formula	symmetry	theory	reflectivity (450 nm) [%]	reflectivity (550 nm) [%]	reflectivity (633 nm) [%]	reflectivity (650 nm) [%]
Ca2NiPdN	P4/mmm	DFT-r2SCAN	55	53	55	55
TiCoPtAl	F-43m	DFT-r2SCAN	49	53	48	48
Ca3Cu2Au9	Immm	DFT-r2SCAN	52	56	61	63
TiV2Ir	F-43m	DFT-r2SCAN	60	58	62	62
Pd4Sn	Fdd2	DFT-r2SCAN	53	58	60	60
Ba2Mg2Zn15	R-3m	DFT-r2SCAN	75	74	74	73
RhIr5Ga6	Cmmm	DFT-r2SCAN	47	46	48	48
BaPtGe2Si	I4mm	DFT-r2SCAN	48	45	50	50
Sr3Ca	Pm-3m	DFT-r2SCAN	58	75	75	75
MgHf	P-3m1	DFT-r2SCAN	58	64	63	62
Sc4Pd2CuAg	R-3m	DFT-r2SCAN	26	37	53	56
BaPtBi	P-6m2	r2SCAN+rVV10	31	45	50	53